Computed values

## Ga1 Nb1 Pt1 (F-43m), electrons
r2SCAN+SOC results
remark: The undoped crystal's own electrons and holes change the coefficient by 10 μV/K or more up to 10¹⁸ per cm³ at 600 K and up to 10¹⁹ at 900 K, and the second set's often at heavier doping and lower temperature too. Those values hang on the gap, and on giving electrons and holes the same relaxation time. HSE06 gives these bands a gap of 0.92 eV
Seebeck coefficient at room temperature and a carrier concentration of 1e+18 cm⁻³: -406 uV/K
Seebeck coefficient at room temperature and a carrier concentration of 1e+19 cm⁻³: -216 uV/K
Seebeck coefficient at room temperature and a carrier concentration of 1e+20 cm⁻³: -76 uV/K
Seebeck coefficient at room temperature and a carrier concentration of 1e+21 cm⁻³: -23 uV/K

## ytterbium diiodide (YbI2) (P-3m1), electrons
r2SCAN+SOC results
remark: The undoped crystal's own electrons and holes change the coefficient by 10 μV/K or more up to 10¹⁸ per cm³ at 300 K, up to 10²⁰ at 600 K and up to 10²⁰ at 900 K, and the second set's often at heavier doping and lower temperature too. Those values hang on the gap, and on giving electrons and holes the same relaxation time. r2SCAN usually makes a gap too narrow. HSE06 gives these bands a gap of 2.43 eV
Seebeck coefficient at room temperature and a carrier concentration of 1e+18 cm⁻³: -547 uV/K
Seebeck coefficient at room temperature and a carrier concentration of 1e+19 cm⁻³: -365 uV/K
Seebeck coefficient at room temperature and a carrier concentration of 1e+20 cm⁻³: -180 uV/K
Seebeck coefficient at room temperature and a carrier concentration of 1e+21 cm⁻³: -58 uV/K

## lithium monoarsenide (LiAs) (P21/c), holes
HSE06+SOC results
Seebeck coefficient at room temperature and a carrier concentration of 1e+18 cm⁻³: 499 uV/K
Seebeck coefficient at room temperature and a carrier concentration of 1e+19 cm⁻³: 302 uV/K
Seebeck coefficient at room temperature and a carrier concentration of 1e+20 cm⁻³: 119 uV/K
Seebeck coefficient at room temperature and a carrier concentration of 1e+21 cm⁻³: 30 uV/K

## Bi2 Cl1 O4 Y1 (P4/mmm), holes
HSE06+SOC results
Seebeck coefficient at room temperature and a carrier concentration of 1e+18 cm⁻³: 560 uV/K
Seebeck coefficient at room temperature and a carrier concentration of 1e+19 cm⁻³: 362 uV/K
Seebeck coefficient at room temperature and a carrier concentration of 1e+20 cm⁻³: 177 uV/K
Seebeck coefficient at room temperature and a carrier concentration of 1e+21 cm⁻³: 59 uV/K

## Al2 Mg3 N4 (C2/c), electrons
r2SCAN+SOC results
Seebeck coefficient at room temperature and a carrier concentration of 1e+18 cm⁻³: -336 uV/K
Seebeck coefficient at room temperature and a carrier concentration of 1e+19 cm⁻³: -154 uV/K
Seebeck coefficient at room temperature and a carrier concentration of 1e+20 cm⁻³: -43 uV/K

## In(TeO3)F (P21/c), electrons
r2SCAN+SOC results
Seebeck coefficient at room temperature and a carrier concentration of 1e+18 cm⁻³: -600 uV/K
Seebeck coefficient at room temperature and a carrier concentration of 1e+19 cm⁻³: -402 uV/K
Seebeck coefficient at room temperature and a carrier concentration of 1e+20 cm⁻³: -212 uV/K
Seebeck coefficient at room temperature and a carrier concentration of 1e+21 cm⁻³: -60 uV/K

## BaMgBiF (P4/nmm), electrons
r2SCAN+SOC results
remark: The undoped crystal's own electrons and holes change the coefficient by 10 μV/K or more up to 10¹⁸ per cm³ at 900 K, and the second set's often at heavier doping and lower temperature too. Those values hang on the gap, and on giving electrons and holes the same relaxation time. r2SCAN usually makes a gap too narrow. HSE06 gives these bands a gap of 0.90 eV
Seebeck coefficient at room temperature and a carrier concentration of 1e+18 cm⁻³: -386 uV/K
Seebeck coefficient at room temperature and a carrier concentration of 1e+19 cm⁻³: -196 uV/K
Seebeck coefficient at room temperature and a carrier concentration of 1e+20 cm⁻³: -64 uV/K
Seebeck coefficient at room temperature and a carrier concentration of 1e+21 cm⁻³: -37 uV/K

## O5 Pb2 W1 (C2/m), holes
r2SCAN+SOC results
Seebeck coefficient at room temperature and a carrier concentration of 1e+18 cm⁻³: 644 uV/K
Seebeck coefficient at room temperature and a carrier concentration of 1e+19 cm⁻³: 445 uV/K
Seebeck coefficient at room temperature and a carrier concentration of 1e+20 cm⁻³: 247 uV/K
Seebeck coefficient at room temperature and a carrier concentration of 1e+21 cm⁻³: 62 uV/K

## Ca1 F8 Hf1 Li2 (I-4), holes
HSE06+SOC results
remark: The holes are so heavy that they may hop rather than move in bands, which the calculation assumes
Seebeck coefficient at room temperature and a carrier concentration of 1e+18 cm⁻³: 836 uV/K
Seebeck coefficient at room temperature and a carrier concentration of 1e+19 cm⁻³: 638 uV/K
Seebeck coefficient at room temperature and a carrier concentration of 1e+20 cm⁻³: 440 uV/K
Seebeck coefficient at room temperature and a carrier concentration of 1e+21 cm⁻³: 242 uV/K

## Be1 Cd2 O3 (Cmc21), holes
r2SCAN+SOC results
remark: The undoped crystal's own electrons and holes change the coefficient by 10 μV/K or more up to 10¹⁸ per cm³ at 900 K, and the second set's often at heavier doping and lower temperature too. Those values hang on the gap, and on giving electrons and holes the same relaxation time. r2SCAN usually makes a gap too narrow. HSE06 gives these bands a gap of 2.15 eV
Seebeck coefficient at room temperature and a carrier concentration of 1e+18 cm⁻³: 678 uV/K
Seebeck coefficient at room temperature and a carrier concentration of 1e+19 cm⁻³: 480 uV/K
Seebeck coefficient at room temperature and a carrier concentration of 1e+20 cm⁻³: 287 uV/K
Seebeck coefficient at room temperature and a carrier concentration of 1e+21 cm⁻³: 118 uV/K

## Mg1 Se2 Zn1 (P-4m2), electrons
r2SCAN+SOC results
Seebeck coefficient at room temperature and a carrier concentration of 1e+18 cm⁻³: -271 uV/K
Seebeck coefficient at room temperature and a carrier concentration of 1e+19 cm⁻³: -105 uV/K
Seebeck coefficient at room temperature and a carrier concentration of 1e+20 cm⁻³: -27 uV/K

## caesium hexafluorohafnate (Cs2HfF6) (P-3m1), electrons
r2SCAN+SOC results
Seebeck coefficient at room temperature and a carrier concentration of 1e+18 cm⁻³: -508 uV/K
Seebeck coefficient at room temperature and a carrier concentration of 1e+19 cm⁻³: -313 uV/K
Seebeck coefficient at room temperature and a carrier concentration of 1e+20 cm⁻³: -146 uV/K
Seebeck coefficient at room temperature and a carrier concentration of 1e+21 cm⁻³: -76 uV/K